crystal, symmetry, case, theory, remark, E_f [eV atom⁻¹]
K₃Ag₃HgCl₈, R-3m, -, r²SCAN+rVV10, -, -1.33
BaCa₂Zn, Cmcm, -, r²SCAN, -, -0.09
HfCo₄Al₃, P4/mmm, -, r²SCAN, -, -0.50
LaTaNbAu₂, I-4m2, -, LDA, doubtful: it includes the strain energy of another functional's geometry, -0.13
Nb₆InSn, Pm-3, "superlattice, 1/1 stacking", SevenNet-l3i5 (machine-learned potential), -, -0.09
Ba₃S₂Te, P-3m1, -, PBEsol, -, -2.01
dicobalt boride, P6₃/mmc, -, r²SCAN-L, -, -0.01
La₄Be₆₃Si₄, P-6, -, r²SCAN, -, -0.05
Mn₆RuPd, Pm-3, -, LDA, not the ground state; doubtful: it includes the strain energy of another functional's geometry, 0.72
Ca4GaBi, C2/c, -, r²SCAN, -, -0.62
MnFe₂Co₄Pd₂, P3m1, -, vdW-DF-C09, doubtful: it includes the strain energy of another functional's geometry, 0.12
As₂S₂O₉, P2₁/c, -, r²SCAN, -, -1.26
W4Te3Se5, Cm, -, r²SCAN+D3(BJ), -, -0.40
YNiSi₃, Cmmm, -, r²SCAN, -, -0.71
BaMnNiP₂, I-4m2, -, r²SCAN, -, -0.93
Pb₇S₃SeTe₃, R3m, -, LDA, doubtful: it includes the strain energy of another functional's geometry, -0.55
In₂S₂Te, I4₁md, -, PET-MAD-S 1.6 (machine-learned potential), -, -0.67
NbPdGa, I4mm, -, r²SCAN, -, -0.48
Be₄ZnCdSe₆, P1, -, HSE06, -, -0.86
Sc₂TaC₂, P-3m1, -, r²SCAN, -, -0.76
C₃H₅F₆FeN₄O₃P, P-1, -, r²SCAN+rVV10, -, -0.99
Ca₂LaFe₂GaO₈, Pm, -, r²SCAN+U, -, -2.66
GeAs4STe6, P-3m1, -, PET-OMat-S (machine-learned potential), doubtful: it includes the strain energy of another functional's geometry, -0.02
Sc3Co3SnSi2, P-62m, -, r²SCAN, -, -0.56
PbCu₂HgTeS₃, Cm, -, r²SCAN, -, -0.24
Ta2MoPd, P4/mmm, -, BEEF-vdW, -, -0.18
VGeO4, I41md, -, TM, doubtful: it includes the strain energy of another functional's geometry, -2.12
SrNiZnGa, R3m, -, BEEF-vdW, -, -0.32
Rb2LaBiTe4, P2/m, -, LDA, -, -1.04
TbPdAl, Pnma, -, r²SCAN, -, -0.93
ordered PdAl₀.₅Ga₀.₅, P4/mmm, "superlattice, 2/2 stacking", HSE06, -, -0.90
SmCu₂Si₂, I4/mmm, -, r²SCAN, -, -0.64